Calculated properties

Hf2NiGa3 (space group R-3m)
functional: r2SCAN
unit-cell volume (hexagonal axes): 283.0 Å³
number of formula units Z: 3

AlIn₃Zn₂O₈ (space group R3̄m)
functional: r2SCAN+rVV10
unit cell volume (hexagonal axes): 495.0 Å³
number of formula units Z: 3

ordered In₀.₈Ga₀.₂As (space group Imm2)
functional: PET-OMat-S (machine-learned potential)
volume of the conventional unit cell (20 atoms): 568.4 Å³

CuHg2Cl2 (space group P-4m2)
functional: optB86b-vdW
cell volume (5 atoms): 126.5 Å³